## AlGaFe₂ [P4/mmm, no. 123]
MACE-MPA-0 (machine-learned potential) results
cell volume: 48.33 Å³
number of atoms in the cell: 4